natrolite (Na2Al2Si3O10·2H2O) by r²SCAN -> CBM effective mass 0.53 m₀
Na5Mo2F13 (space group C2/m, no. 12) by r²SCAN+U -> CBM effective mass 12.00 m₀
defect chalcopyrite ZnIn2Se4 by r²SCAN+rVV10 -> CBM effective mass 0.15 m₀
Cs2AgCeCl6 (space group Fm-3m, no. 225) by r²SCAN+U -> CBM effective mass 16.00 m₀
Cs2Ce2O5 (space group C2/m, no. 12) by r²SCAN -> CBM effective mass 32.00 m₀
Ca2MgSbAs (space group Cmc21, no. 36) by r²SCAN+rVV10 -> CBM effective mass 0.35 m₀
Gd2MoO6 (space group C2/c, no. 15) by r²SCAN -> CBM effective mass 12.00 m₀
ordered Ba2.5Sr0.5Ti2O7 (space group Amm2, no. 38), at 3 GPa by PBEsol -> CBM effective mass 0.60 m₀
C34H30N2NiO12 (space group P-1) by r²SCAN+rVV10 -> CBM effective mass 6.50 m₀
MoO2(NO3)2 (space group P21/c, no. 14) by r²SCAN+rVV10 -> CBM effective mass 9.30 m₀
ordered Mg0.5Zn0.5Se (space group Pmc21, no. 26) by r²SCAN+rVV10 -> CBM effective mass 0.18 m₀
NaI·2H2O (space group P-1, no. 2) by r²SCAN+rVV10 -> CBM effective mass 0.40 m₀